First-principles data

formula  symmetry  theory  result
LiI  Fm-3m  PBE+D3(BJ)  unit-cell volume 201.7 Å³; number of formula units Z 4
ordered HfS1.5Se0.5  Cm  PET-OMAD-S+D3(BJ) (machine-learned potential)  volume of the unit cell (12 atoms) 250.6 Å³
Al4 Ge3 Se4 Si1  P3m1  r2SCAN+rVV10  volume of the unit cell (12 atoms) 288.1 Å³; volume per atom 24.01 Å³
HfTa3SiC2  Cmcm  HSE  volume of the conventional unit cell (Z = 4) 386.7 Å³; volume per atom 13.81 Å³
Mo3Al5  P4/mmm  r²SCAN  conventional cell volume (8 atoms) 120.6 Å³
delafossite copper scandium oxide  R-3m  PET-MAD-S 1.6 (machine-learned potential)  unit-cell volume (hexagonal axes) 152.5 Å³; number of atoms in the cell 12
thallium indium gallium fluoride (Tl2InGaF6)  Fm-3m  GGA-PBEsol  unit cell volume 699.6 Å³; number of atoms in the cell 40; volume per atom 17.49 Å³
iron cadmium germanide (Fe2Cd3Ge)  Fd-3m  GGA-PBE  conventional cell volume 1660 Å³; number of formula units Z 16; volume per atom 17.29 Å³